According to DFT (r2SCAN), Co₃Cu₂Lu [P6/mmm, hexagonal] has a cell volume V of 81.84 Å³, a number of formula units Z of 1 and a volume per atom of 13.64 Å³.